Computed values

When KCe2Se4 (space group Imma) is calculated with r2SCAN+rVV10, the states at the Fermi level is 1.52 per eV per atom.